Computed values

| compound | space group | system | method | remark | formation energy with the Fermi level at midgap [eV] |
|---|---|---|---|---|---|
| LiAsF6 | R-3, no. 148 | Si incorporated on the As sublattice (Si_As), at the allowed chemical potentials that minimize its formation energy | r²SCAN with HSE06 band edges | further charges may be stable | 0.24 |